Calculations on C13H14F3NO3 (P21) with r2SCAN+rVV10 shifted to the HSE06 gap yield a refractive index at long wavelengths of 1.63, an electronic permittivity of 2.66, a refractive index at 589 nm of 1.66, a birefringence at long wavelengths of 0.097, a birefringence at 589 nm of 0.109 and a Abbe number of 34. With r2SCAN+U shifted to the HSE06 gap, we obtain for Na2NiF5 (C2/c) a refractive index at long wavelengths of 1.49, an electronic permittivity of 2.22, a refractive index at 589 nm of 1.51, a birefringence at long wavelengths of 0.102, a birefringence at 589 nm of 0.113 and a Abbe number of 30. With r2SCAN shifted to the HSE06 gap, we obtain for orthorhombic O23 Rb6 Si10 (Amm2, no. 38) a refractive index at long wavelengths of 1.54, an electronic permittivity of 2.36, a refractive index at 589 nm of 1.55, a birefringence at long wavelengths of 0.011, a birefringence at 589 nm of 0.011 and a Abbe number of 76. With r2SCAN shifted to the HSE06 gap, we obtain for LiNbCoGa (F-43m) a refractive index at long wavelengths of 4.70, an electronic permittivity of 22.1, a refractive index at 589 nm of 7.48, an onset of direct absorption at 1 per μm of 1.70 eV, a calculated onset above band gap of 0.36 eV and an onset of direct absorption at 10 per μm of 2.07 eV. With r2SCAN+rVV10 shifted to the HSE06 gap, we obtain for monoclinic H1 Li3 O4 Po1 (P2₁/m, no. 11) a refractive index at long wavelengths of 1.87, an electronic permittivity of 3.51, a refractive index at 589 nm of 1.92, a birefringence at long wavelengths of 0.058, a birefringence at 589 nm of 0.065 and a Abbe number of 29. Calculations on monoclinic O7 Ti2 Tl2 (C2/m, no. 12) with r2SCAN shifted to the HSE06 gap yield a refractive index at long wavelengths of 2.11, an electronic permittivity of 4.47, a refractive index at 589 nm of 2.20, a birefringence at long wavelengths of 0.066, a birefringence at 589 nm of 0.082 and a Abbe number of 18. Calculations on C13H9CoNO5 (Imma) with r2SCAN+rVV10 shifted to the HSE06 gap yield a refractive index at long wavelengths of 1.74, an electronic permittivity of 3.02, a refractive index at 589 nm of 1.79, a birefringence at long wavelengths of 0.115, a birefringence at 589 nm of 0.128 and a Abbe number of 17. Calculations on monoclinic Cu2 K2 Np1 Se4 (C2/m, no. 12) with r2SCAN+rVV10 shifted to the HSE06 gap yield a refractive index at long wavelengths of 2.59, an electronic permittivity of 6.72, a refractive index at 589 nm of 2.97, a birefringence at long wavelengths of 0.437, a birefringence at 589 nm of 0.845 and an onset of direct absorption at 1 per μm of 1.50 eV. Calculations on Ag2PdRuF8 (P-1) with r2SCAN shifted to the HSE06 gap yield a refractive index at long wavelengths of 1.93, an electronic permittivity of 3.74, a refractive index at 589 nm of 2.16, a birefringence at long wavelengths of 0.265, a birefringence at 589 nm of 0.451 and an onset of direct absorption at 1 per μm of 2.22 eV. With r2SCAN+rVV10 shifted to the HSE06 gap, we obtain for triclinic Au1 Br6 Pa1 (P1̄, no. 2) a refractive index at long wavelengths of 2.08, an electronic permittivity of 4.33, a refractive index at 589 nm of 2.20, a birefringence at long wavelengths of 0.153, a birefringence at 589 nm of 0.189 and a Abbe number of 8.2. Calculations on monoclinic As1 Ca4 I1 Se2 (P2/m, no. 10) with r2SCAN+rVV10 shifted to the HSE06 gap yield a refractive index at long wavelengths of 2.42, an electronic permittivity of 5.86, a refractive index at 589 nm of 2.65, a birefringence at long wavelengths of 0.059, a birefringence at 589 nm of 0.189 and an onset of direct absorption at 1 per μm of 1.71 eV. Calculations on monoclinic La1 O8 Rb3 V2 (P2₁/m, no. 11) with r2SCAN shifted to the HSE06 gap yield a refractive index at long wavelengths of 1.85, an electronic permittivity of 3.43, a refractive index at 589 nm of 1.89, a birefringence at long wavelengths of 0.015, a birefringence at 589 nm of 0.016 and a Abbe number of 32. Calculations on triclinic Cu4 O9 P2 (P1̄, no. 2) with r2SCAN shifted to the HSE06 gap yield a refractive index at long wavelengths of 1.86, an electronic permittivity of 3.47, a refractive index at 589 nm of 1.92, a birefringence at long wavelengths of 0.130, a birefringence at 589 nm of 0.155 and a Abbe number of 20. Calculations on hexagonal Mn3 O8 Ti1 (P6₃mc, no. 186) with r2SCAN+U shifted to the HSE06 gap yield a refractive index at long wavelengths of 2.47, an electronic permittivity of 6.12, a refractive index at 589 nm of 2.62, a birefringence at long wavelengths of 0.132, a birefringence at 589 nm of 0.142 and a Abbe number of 13. Calculations on hexagonal O3 Te1 (P6₃22, no. 182) with r2SCAN shifted to the HSE06 gap yield a refractive index at long wavelengths of 2.13, an electronic permittivity of 4.54, a refractive index at 589 nm of 2.34, a birefringence at long wavelengths of 0.019, a birefringence at 589 nm of 0.053 and an onset of direct absorption at 1 per μm of 2.16 eV. With r2SCAN+rVV10 shifted to the HSE06 gap, we obtain for triclinic C₂₄H₂₀N₂O₁₀Pb₂ (P1̄, no. 2) a refractive index at long wavelengths of 1.82, an electronic permittivity of 3.30, a refractive index at 589 nm of 1.86, a birefringence at long wavelengths of 0.174, a birefringence at 589 nm of 0.196 and a Abbe number of 24. Calculations on monoclinic K2 Mg1 Mo4 O16 Zr1 (C2/m, no. 12) with r2SCAN shifted to the HSE06 gap yield a refractive index at long wavelengths of 1.85, an electronic permittivity of 3.41, a refractive index at 589 nm of 1.89, a birefringence at long wavelengths of 0.045, a birefringence at 589 nm of 0.047 and a Abbe number of 28. With r2SCAN+rVV10 shifted to the HSE06 gap, we obtain for triclinic C₁₃H₁₄N₂O₆ (P1, no. 1) a refractive index at long wavelengths of 1.85, an electronic permittivity of 3.43, a refractive index at 589 nm of 2.17, a birefringence at long wavelengths of 0.640, a birefringence at 589 nm of 1.269 and an onset of direct absorption at 1 per μm of 2.40 eV. With r2SCAN shifted to the HSE06 gap, we obtain for La3O3S (R-3) a refractive index at long wavelengths of 2.58, an electronic permittivity of 6.64, a refractive index at 589 nm of 2.11, a birefringence at long wavelengths of 0.069, a birefringence at 589 nm of 0.354 and an onset of direct absorption at 1 per μm of 1.07 eV. Calculations on triclinic C₃₄H₂₀CaO₈ (P1̄, no. 2) with r2SCAN+rVV10 shifted to the HSE06 gap yield a refractive index at long wavelengths of 1.71, an electronic permittivity of 2.93, a refractive index at 589 nm of 1.79, a birefringence at long wavelengths of 0.345, a birefringence at 589 nm of 0.432 and a Abbe number of 11. Calculations on monoclinic As2 Cl1 Lu5 O10 (C2/m, no. 12) with r2SCAN shifted to the HSE06 gap yield a refractive index at long wavelengths of 2.04, an electronic permittivity of 4.17, a refractive index at 589 nm of 2.09, a birefringence at long wavelengths of 0.081, a birefringence at 589 nm of 0.088 and a Abbe number of 32. With r2SCAN+rVV10 shifted to the HSE06 gap, we obtain for In2SnGeBr6 (P4mm) a refractive index at long wavelengths of 2.58, an electronic permittivity of 6.67, a refractive index at 589 nm of 2.91, a birefringence at long wavelengths of 0.196, a birefringence at 589 nm of 0.137 and an onset of direct absorption at 1 per μm of 1.04 eV. With r2SCAN+rVV10 shifted to the HSE06 gap, we obtain for orthorhombic Lu2 S2 Se1 (Immm, no. 71) a refractive index at long wavelengths of 2.44, an electronic permittivity of 5.97, a refractive index at 589 nm of 2.60, a birefringence at long wavelengths of 0.113, a birefringence at 589 nm of 0.152 and a Abbe number of 12. With r2SCAN shifted to the HSE06 gap, we obtain for triclinic Ag2 H1 O14 P4 Rb3 (P1̄, no. 2) a refractive index at long wavelengths of 1.80, an electronic permittivity of 3.24, a refractive index at 589 nm of 2.15, a birefringence at long wavelengths of 0.552, a birefringence at 589 nm of 1.303 and an onset of direct absorption at 1 per μm of 2.45 eV.